First-principles data

At the r2SCAN meta-GGA level, orthorhombic GaIr5Hf2 (Pbam, no. 55) shows an energy above hull of 0.0 meV/atom, a cohesive energy of 7.30 eV/atom, a states at Fermi level of 0.47 per eV per atom, an unenhanced Sommerfeld coefficient of 8.80 mJ/(mol K²), a density of 18.71 g/cm³ and a formation energy with spin-orbit coupling of -0.887 eV/atom.
At the r²SCAN+rVV10 level, rock-salt PbTe (Fm-3m) shows a vibrational entropy (50 K) of 28.2 J/(mol K), a vibrational entropy (100 K) of 57.0 J/(mol K), a vibrational entropy (200 K) of 90.0 J/(mol K), a vibrational entropy (298 K) of 109.6 J/(mol K), a vibrational entropy (600 K) of 144.2 J/(mol K) and a vibrational entropy (1000 K) of 169.8 J/(mol K). In experiments on it, the standard entropy is 27.6 cal/(mol K) (single crystal, 298 K).